DFT results

crystal & space group & functional & result \\
\hline
BaLa2(Te3O8)(TeO3)2 & C2/c & r2SCAN shifted to the HSE06 gap & direct absorption onset at α = 1 μm⁻¹ 4.77 eV; theoretical absorption onset relative to the band gap 0.27 eV; direct absorption onset at α = 10 μm⁻¹ 4.89 eV; direct contribution to the absorption coefficient at 589 nm 0.00 per μm; theoretical maximum power conversion efficiency of a 0.5 μm thick solar cell from direct absorption 0.0 % \\
In2SiS & No. 122 & DFT (PBEsol) & enthalpy of formation -0.15 eV per atom \\
K2Te2O5 & P21/c & r2SCAN meta-GGA & effective electron mass at 6° to the c direction 0.83 m_0; m_e* along b 1.5 m_0; conduction-band effective mass 6° off the bc-plane normal 4.2 m_0 \\
RbCeBeSe3 & P21/m & r2SCAN+rVV10 & distance to the convex hull 82 meV atom⁻¹; E_coh 4.44 eV per atom; crystallographic density D_x 4.34 g/cm^3 \\